Computed values

When CsGeHgK (Pbcm, orthorhombic) is calculated with G0W0@r2SCAN, the onset energy of fast electron-initiated impact ionization (G0W0) is 2.5 eV, the calculated G0W0 quasiparticle gap used in the ionisation rate calculation is 0.80 eV, the hole energy at the onset of rapid impact ionization from G₀W₀ is 1.4 eV and the hot-electron lifetime 15 eV above the conduction band edge (G0W0) is 0.45 fs.

We ran G0W0@r2SCAN on chalcopyrite Ga0.5Al0.5As and found that its onset energy of fast electron-initiated impact ionization (G0W0) is 5.6 eV, its hole energy at the onset of rapid impact ionization from G₀W₀ is 5.1 eV, its hot-electron lifetime 15 eV above the conduction band edge (G0W0) is 0.50 fs and its calculated G0W0 quasiparticle gap used in the ionisation rate calculation is 2.28 eV.

When MgAl2Se2S2 (R-3m) is calculated with G0W0@r2SCAN, the onset energy of fast electron-initiated impact ionization (G0W0) is 8.29 eV, the calculated G0W0 quasiparticle gap used in the ionisation rate calculation is 4.08 eV, the hole energy at the onset of rapid impact ionization from G₀W₀ is 11.8 eV and the hot-electron lifetime 15 eV above the conduction band edge (G0W0) is 0.69 fs.